Crystal, Space group, Theory, Remark, Result
Hf5Ru4Ag, "P4/mmm, tetragonal", r2SCAN meta-GGA, -, conventional cell volume (10 atoms) 174.1 Å³; volume per atom 17.41 Å³
Ca2LaAu, "Pnma, orthorhombic", r2SCAN meta-GGA, -, conventional cell volume (16 atoms) 533.0 Å³; volume per atom 33.31 Å³
Sc2Mg2Ni, I4/mmm, r2SCAN+rVV10, -, conventional cell volume (10 atoms) 199.3 Å³; volume per atom 19.93 Å³
ordered Cd0.4Zn0.6S, "R3m, rhombohedral", DFT (PBEsol), -, "conventional cell volume (hexagonal axes, 30 atoms) 640.7 Å³"
Sc3IrRhSn, "I4/mmm, tetragonal", GAM, -, conventional cell volume 457.2 Å³; number of formula units Z 4
Sr4Au3Bi, "I4/mmm, tetragonal", r2SCAN meta-GGA, -, conventional cell volume (Z = 2) 474.9 Å³; volume per atom 29.68 Å³
K2CdZnP2, "P-6m2, hexagonal", DFT (PBEsol), -, conventional cell volume 153.6 Å³; number of formula units Z 1
CoNiCu2, "Pmm2, orthorhombic", EAM (force field), -, conventional cell volume 91.38 Å³; number of atoms in the cell 8; volume per atom 11.42 Å³
RbAgBr2, "R-3m, rhombohedral", PET-OMat-S (machine-learned potential), -, "conventional cell volume (hexagonal axes, Z = 3) 388.5 Å³"
BaCuTe2, "P4/nmm, tetragonal", MACE-MPA-0 (machine-learned potential), -, conventional cell volume (Z = 2) 254.6 Å³; volume per atom 31.82 Å³
Zr5TiPt4Ni2, Pm, DFT (PBEsol), -, conventional cell volume 208.9 Å³; number of atoms in the cell 12
TiWCoCu, Pmmm, HISS, -, conventional cell volume (4 atoms) 52.17 Å³; volume per atom 13.04 Å³
CsBiSe2, R3m, r2SCAN+rVV10, -, conventional cell volume (hexagonal axes) 402.5 Å³; number of atoms in the cell 12; volume per atom 33.54 Å³
YScBN3, "Pm, monoclinic", MACE-MPA-0 (machine-learned potential), doubtful: it relaxed to a cell whose proportions differ from the given one's by over 8%, conventional cell volume (12 atoms) 150.5 Å³
TaTiCoIn, "P4mm, tetragonal", DFT (PBEsol), -, conventional cell volume (Z = 1) 63.61 Å³
MnAl2, "P4/nmm, tetragonal", r2SCAN meta-GGA, -, conventional cell volume 170.5 Å³; number of atoms in the cell 12; volume per atom 14.21 Å³
Be2TeSe, "Pmm2, orthorhombic", r2SCAN+rVV10, -, conventional cell volume 235.9 Å³; number of formula units Z 3
C10H8ClN3, "P-1, triclinic", rVV10, -, conventional cell volume (Z = 2) 443.7 Å³
Ba2GaTaO6, Fm-3m, HSE06 hybrid DFT, -, conventional cell volume (40 atoms) 521.3 Å³; volume per atom 13.03 Å³
Al3In, "Pm-3m, cubic", SevenNet-0 (machine-learned potential), -, conventional cell volume 77.77 Å³; number of formula units Z 1; volume per atom 19.44 Å³
ScTaO4, "Pnc2, orthorhombic", DFT (PBEsol), -, conventional cell volume 138.5 Å³; number of formula units Z 2
TlTaF8, "Cmmm, orthorhombic", r2SCAN+rVV10, -, conventional cell volume (Z = 2) 277.4 Å³
CdZnSe2, P3m1, DFT (PBEsol), -, conventional cell volume 100.9 Å³; number of formula units Z 1
IrPtSn4, P4/mmm, r2SCAN meta-GGA, -, conventional cell volume 131.9 Å³; number of formula units Z 1
SrErPt4, "F-43m, cubic", r2SCAN meta-GGA, -, conventional cell volume (24 atoms) 457.2 Å³
Mn4Fe5Si3, "Imm2, orthorhombic", DFT (PBEsol), -, conventional cell volume 252.9 Å³; number of formula units Z 2; volume per atom 10.54 Å³
beta-TeO2, Pbca, r2SCAN+rVV10, -, conventional cell volume (24 atoms) 365.5 Å³; volume per atom 15.23 Å³
Pb7O4(BO3)Br3, C2/c, DFT (PBE), it relaxed far from the starting structure, conventional cell volume (Z = 8) 3344 Å³
WO3, Pm-3m, CHGNet 0.3.0 (machine-learned potential), -, conventional cell volume (4 atoms) 57.76 Å³; volume per atom 14.44 Å³
RbScGeCl6, "P312, trigonal", r2SCAN+D3(BJ), -, conventional cell volume 275.2 Å³; number of formula units Z 1
In3Al2P2Bi3, "R3m, rhombohedral", optB88-vdW, -, "conventional cell volume (hexagonal axes, 30 atoms) 961.4 Å³"
InSn3, "P-4m2, tetragonal", DFT (PBEsol), -, conventional cell volume 108.5 Å³; number of formula units Z 1